1. triclinic MgRu2O8 in P1, No. 1: r²SCAN+rVV10 phonon band center 376 cm-1, Debye characteristic temperature from the first moment of the phonon spectrum 721 K, widest gap in the phonon density of states 318 cm-1, ZPVE 69.9 meV/atom, specific heat at constant volume at 298 K 0.575 J g⁻¹ K⁻¹